crystal  symmetry  theory  E(lowest non-FM order) − E(FM) [meV per magnetic atom]
cerium iridium gallium silicide (CeIr2GaSi)  P4/nmm  PBE  -1
lithium titanium oxide (LiTi3O5)  Cm  r²SCAN  -7
KPbFe2O3F3  Pc  r2SCAN+U  -275
CdMnO2  R-3m  r2SCAN+U  -37